First-principles data

SrY2Te4 (Cmcm)
functional: r2SCAN+rVV10
elastic constant C11: 85.4 GPa
elastic constant C12: 31.6 GPa
elastic constant C13: 26.3 GPa
elastic constant C22: 66.4 GPa
elastic constant C23: 34.2 GPa
elastic constant C33: 71.5 GPa

Ba4Sn2Bi5 (P2/m)
functional: r2SCAN+rVV10
bare plasma frequency ωpl: 3.44 eV
square root of the mean-square Fermi velocity: 6.04 ×10⁵ m/s
bulk resistivity × electron mean free path: 27.5 ×10⁻¹⁶ Ω m²
lowest free-carrier plasma energy: 2.31 eV
maximum Drude plasma frequency: 4.02 eV
ρλ product along the best axis: 21.7 ×10⁻¹⁶ Ω m²

Al3BN4 (P-43m)
functional: SevenNet-0 (machine-learned potential)
lowest optical-branch frequency at the BZ center (negative for an imaginary mode): 314.2 cm^-1

HfZr5N5 (C2/m)
functional: DFT-r2SCAN
N(EF) with SOC: 0.40 per eV per atom
atomization energy per atom with SOC: 7.05 eV atom⁻¹

Na4SiO4 (P-1)
functional: DFT-r2SCAN
energy above the convex hull: 0.0 meV/atom
cohesive energy Ec: 4.54 eV atom⁻¹
ρ: 2.69 g/cm^3
expt.: density = 2.65 g/cm³

ordered YTe0.5Se0.5 (P63/mmc)
functional: DFT-HSE06
theoretical energy gap: 0.00 eV

V2O5 (P4/nmm)
functional: r2SCAN+U
O vacancy formation energy E_vac at the surface: 2.00 eV

Mn2CoNi (Cmmm)
functional: DFT-PBEsol
ΔEf: 0.02 eV atom⁻¹

Mg2NH (I41/amd)
functional: DFT-r2SCAN
electron effective mass m*: 0.35 m0

FeGa2Si (P63/mmc), -3.6% biaxial strain in the (0001) plane, other dimensions held
functional: DFT-HSE06
lowest optical-branch frequency at the BZ center (negative for an imaginary mode): 119.9 cm^-1

Ba5As2OSe (P4/mmm), on the lattice of Ba5Sb2OSe
functional: RS-DDH
theoretical energy gap: 1.29 eV

Pm-3m SmRh(100) on Fdd2 TiP2S6(110)
functional: r2SCAN+rVV10
minimum distance across the interface d_min: 2.38 Å
interface dipole potential: -1.84 eV

ZrPdGa (P-6m2), on the lattice of NbPdGa
functional: DFT-PBEsol
resistivity ρ at 300 K: 20.6 μΩ cm

CsMg2Zn2As3 (Pmmm)
functional: DFT-HSE06
theoretical energy gap: 1.46 eV

AcN (Fm-3m)
functional: DFT-HSE06
ΔEf: -1.10 eV atom⁻¹

FeZn8 (Immm)
functional: DFT-r2SCAN
V/N: 13.9 Å³/atom